Computed values

crystal & space group & system & method & remark & result \\
\hline
Co2 Nb1 Ta1 & #11 & - & r²SCAN & - & total magnetic moment per atom 0.0 μ_B/atom \\
Bi7 Nb3 O18 & #1 & Bi self-interstitial & r2SCAN with HSE06 band edges & further charges may be stable & (3+/+) defect level above the top of the valence band 2.76 eV; (3+/+) defect level below the bottom of the conduction band 0.50 eV \\
InGaAl4Te6 & Cm & - & PET-OMAD-S+D3(BJ) (machine-learned potential) & - & formation energy -0.2 eV/atom \\
Ag4 Pd2 Sr1 & #139 & - & r²SCAN & metallic, and in good metals electrons carry most of the heat & B/G 3.25; P-wave velocity VP 3.80 km s⁻¹; transverse sound velocity 1.77 km s⁻¹; vm 2.00 km s⁻¹; Debye temperature (ΘD) 222 K; minimal lattice thermal conductivity (k_min) 0.57 W/(m K) \\
Al7 Mg5 O16 & #10 & - & r²SCAN & - & rms displacement u_rms of Mg along [100] at T = 298 K 0.066 Å; rms displacement of Mg along the b axis at 298 K 0.069 Å; Mg c-axis RMS displacement at 298 K 0.067 Å; rms displacement u_rms of Al along [100] at T = 298 K 0.061 Å; rms displacement of Al along the b axis at 298 K 0.063 Å; Al c-axis RMS displacement at 298 K 0.061 Å \\
Ir2 La1 Ti2 & #139 & - & r²SCAN & - & imaginary dielectric function ε2 (interband only) at 0.5 eV 58; imaginary dielectric function ε2 (interband only) at 0.75 eV 30; imaginary dielectric function ε2 (interband only) at 1 eV 25; imaginary dielectric function ε2 (interband only) at 1.25 eV 24; imaginary dielectric function ε2 (interband only) at 1.5 eV 26; imaginary dielectric function ε2 (interband only) at 2 eV 21 \\
C4 Ca1 La1 & #12 & - & r²SCAN & - & density of states at the Fermi level 0.18 per eV per atom \\
B1 Dy3 O9 W1 & #173 & - & r²SCAN & - & position of the strongest infrared absorption band 1346 cm⁻¹; integrated IR intensity (strongest peak) 2372 km/mol; total integrated IR intensity 12733 km/mol; frequency of the highest polar LO mode 1384 cm⁻¹ \\
Sn3 Ti2 Zr3 & #193 & - & r²SCAN & - & resistivity × MFP, worst axis 36.7 ×10⁻¹⁶ Ω m² \\
Mo4 Ta5 V1 & #123 & (101) face, t_film = 9.4 Å & HSE06 & - & theoretical band-gap energy 0.0 eV \\
Mn1 Na3 S8 V3 & #166 & - & r²SCAN & - & magnetization 0.37 T \\
Al2 La2 Mg1 & #65 & - & r²SCAN & - & magnitude of the Mg quadrupole coupling constant 2.12 MHz; maximum magnesium nuclear quadrupole resonance (NQR) frequency 0.599 MHz; Vzz(Al) 1.95 ×10²¹ V/m²; η of the EFG at Al 0.25; magnitude of the Al quadrupole coupling constant 6.90 MHz; maximum aluminum nuclear quadrupole resonance (NQR) frequency 2.04 MHz \\
NaHgBiS4 & I-4 & - & r²SCAN & - & frequency of the lowest Γ-point optical mode (negative values denote imaginary frequencies) 33.16 cm⁻¹ \\
Ag1 Ca2 Co1 N1 & #123 & - & r²SCAN & - & average imaginary part of the interband relative permittivity (800–2500 nm) 17 \\
Ba1 Pd1 Si2 Sn1 & #107 & [001], [110] shear strain component = +4.5% & HSE06 & - & frequency of the lowest Γ-point optical mode (negative values denote imaginary frequencies) 85.91 cm⁻¹ \\
As7 Ni12 Tb2 & #174 & - & r²SCAN & - & density of states at the Fermi level 0.51 per eV per atom \\